PBEsol run on TlIn2H3F6 (C2/m) finished: volume of the conventional unit cell = 451.5 Å³, number of atoms in the cell = 24
PBEsol run on SrPbHf₂S₆ (Amm2) finished: volume of the conventional unit cell = 461.6 Å³, number of atoms in the cell = 20, volume per atom = 23.08 Å³
MACE-MPA-0 (machine-learned potential) run on Fe₃Ir (Fm3̄m) finished: volume of the conventional unit cell = 205.9 Å³, number of formula units Z = 4, volume per atom = 12.87 Å³
PBEsol run on TiNbV2N4 (P3m1) finished: volume of the conventional unit cell = 86.18 Å³, number of atoms in the cell = 8
r2SCAN+rVV10 run on Rb₂NiPdCl₆ (Fm3̄m) finished: volume of the conventional unit cell (Z = 4) = 928.0 Å³
r2SCAN run on K₂CuOsO₆ (I4/mmm) finished: volume of the conventional unit cell (Z = 2) = 253.8 Å³
PBEsol run on half-Heusler LiCdSb finished: volume of the conventional unit cell = 289.9 Å³, number of atoms in the cell = 12
r2SCAN run on A15 V3Ir (Pm-3n) finished: volume of the conventional unit cell = 107.9 Å³, number of formula units Z = 2, volume per atom = 13.49 Å³
r2SCAN run on Sc₆SbAs₃P₂ (C2/m) finished: volume of the conventional unit cell (24 atoms) = 497.5 Å³
SevenNet-0 (machine-learned potential) run on Ta₁₀FeCo (I4/mmm) finished: volume of the conventional unit cell (Z = 2) = 410.0 Å³
CHGNet 0.3.0 (machine-learned potential) run on Pb₂SnTiO₆ (Pmm2) finished: volume of the conventional unit cell (10 atoms) = 151.5 Å³, volume per atom = 15.15 Å³
PBE run on Sr₂RuO₂S₂ (I4/mmm) finished: volume of the conventional unit cell = 251.1 Å³, number of atoms in the cell = 14
HSE06 run on BaCuBi (P6₃/mmc) finished: volume of the conventional unit cell = 186.6 Å³, number of atoms in the cell = 6
PBEsol run on GaAl3P3N (Amm2) finished: volume of the conventional unit cell (Z = 2) = 283.7 Å³
r2SCAN run on Ni₃PdSi₄ (P2₁/m) finished: volume of the conventional unit cell (Z = 2) = 202.4 Å³, volume per atom = 12.65 Å³
r2SCAN run on scheelite-type AgReO₄ finished: volume of the conventional unit cell = 333.4 Å³, number of atoms in the cell = 24, volume per atom = 13.89 Å³